ordered Si0.5Ge0.5O2 (Pnc2, no. 30) was studied in GGA-PBEsol, where its lowest optical phonon at the zone centre (negative if imaginary) equals 231.8 cm⁻¹, its mean lattice thermal conductivity at 300 K equals 26.42 W/(m K) and its mean lattice thermal conductivity at 300 K with a single isotope of each element equals 27.38 W/(m K).
Ti3C2N (P-3m1, no. 164) (in the Zr3C2N lattice) was studied in r²SCAN, where its lowest optical phonon at the zone centre (negative if imaginary) equals -27.99 cm⁻¹.
Within Stillinger-Weber (force field), Zn6S3Se2Te (P3m1, no. 156) ((0001) biaxial strain, ε∥ = +1.5%, ε⊥ = 0) is found to have a lowest optical phonon at the zone centre (negative if imaginary) of 36.03 cm⁻¹.
GaPtCa (P6_3/mmc, no. 194) was studied in GGA-PBEsol, where its lowest optical phonon at the zone centre (negative if imaginary) equals 48.18 cm⁻¹.
Ti3MoNi2 (P4/mmm) was studied in PET-OMat-S (machine-learned potential), where its lowest optical phonon at the zone centre (negative if imaginary) equals 89.72 cm⁻¹.
Within PET-OMat-S (machine-learned potential), Pt4VMnMo2 (Cmmm, no. 65) is found to have a lowest optical phonon at the zone centre (negative if imaginary) of 74.81 cm⁻¹.
Within MACE-MPA-0 (machine-learned potential), Ir2ZrCa (P4/mmm, no. 123) ((001)-plane biaxial strain: -1.5%) is found to have a lowest optical phonon at the zone centre (negative if imaginary) of 77.01 cm⁻¹.
Within r²SCAN, Ag3PSe4 (Pmn2_1, no. 31) is found to have a lowest optical phonon at the zone centre (negative if imaginary) of 17.62 cm⁻¹.
Y3As2Bi (P-3m1, no. 164) ((0001)-plane biaxial strain: +0.8%) was studied in GGA-PBEsol, where its lowest optical phonon at the zone centre (negative if imaginary) equals 83.78 cm⁻¹.
PbAg2SrCl6 (R-3, no. 148) (-0.75% strain applied along the [1-100] axis) was studied in GGA-PBEsol, where its lowest optical phonon at the zone centre (negative if imaginary) equals 36.09 cm⁻¹.
CuAl2-type CuIn2 was studied in HSE, where its lowest optical phonon at the zone centre (negative if imaginary) equals 68.43 cm⁻¹.
Within r²SCAN+D3(BJ), Sn2SSeTe2 (P3m1) is found to have a lowest optical phonon at the zone centre (negative if imaginary) of 24.26 cm⁻¹.
Al3Ni2 (Immm) was studied in HSE (remark: doubtful: it relaxed to a cell whose proportions differ from the given one's by over 8%), where its lowest optical phonon at the zone centre (negative if imaginary) equals 109.1 cm⁻¹.
PtTiSTe3 (Pm, no. 6) was studied in rVV10, where its lowest optical phonon at the zone centre (negative if imaginary) equals 71.38 cm⁻¹.
CdHgS2 (P-4m2) was studied in GGA-PBEsol, where its lowest optical phonon at the zone centre (negative if imaginary) equals 24.77 cm⁻¹.
Within PET-OMat-S+D3(BJ) (machine-learned potential), HfTiO4 (I41md) (+1.2% uniaxial strain along [001]) is found to have a lowest optical phonon at the zone centre (negative if imaginary) of 59.68 cm⁻¹.
Au2SiSe3 (Cmc2_1, no. 36) was studied in r²SCAN, where its lowest optical phonon at the zone centre (negative if imaginary) equals 31.64 cm⁻¹.
TiPTe (Immm, no. 71) (in the TiPSe lattice) was studied in PET-OMat-S (machine-learned potential), where its lowest optical phonon at the zone centre (negative if imaginary) equals 129.3 cm⁻¹.
MgScNO (P4/mmm) was studied in GGA-PBEsol, where its lowest optical phonon at the zone centre (negative if imaginary) equals 247.3 cm⁻¹, its mean lattice thermal conductivity at 300 K equals 25.77 W/(m K), its lattice thermal conductivity across the c axis at 300 K equals 26.32 W/(m K), its lattice thermal conductivity along the c axis at 300 K equals 24.68 W/(m K) and its mean lattice thermal conductivity at 300 K with a single isotope of each element equals 26.47 W/(m K).
ordered RhSn1.5Ge0.5 (Fmm2, no. 42) (in the Rh2InSn3 lattice) was studied in PET-OMat-S (machine-learned potential), where its lowest optical phonon at the zone centre (negative if imaginary) equals -42.27 cm⁻¹.
Within MACE-MPA-0 (machine-learned potential), FeSi-type cobalt monosilicide (-1.5% strain applied along the [111] axis) is found to have a lowest optical phonon at the zone centre (negative if imaginary) of 180.2 cm⁻¹.
SnCs2ClBr5 (I4mm, no. 107) was studied in GGA-PBEsol, where its lowest optical phonon at the zone centre (negative if imaginary) equals 28.21 cm⁻¹, its mean electronic relative permittivity equals 3.517 and its long-wavelength refractive index (mean over directions) equals 1.875.
NiFeLa2O6 (R-3, no. 148) was studied in GGA-PBEsol, where its lowest optical phonon at the zone centre (negative if imaginary) equals 30.57 cm⁻¹.
Within r²SCAN, B2PAs (P-4m2, no. 115) (at p = 4 GPa) is found to have a lowest optical phonon at the zone centre (negative if imaginary) of 260.6 cm⁻¹, a mean electronic relative permittivity of 9.039 and a long-wavelength refractive index (mean over directions) of 3.006.